First-principles data

## L12 Rh3Sc
r2SCAN meta-GGA results
total spin moment per formula unit: 0.00 μB

## Th2Au2In (space group P4/mbm)
r2SCAN meta-GGA results
total spin moment per formula unit: 0.00 μB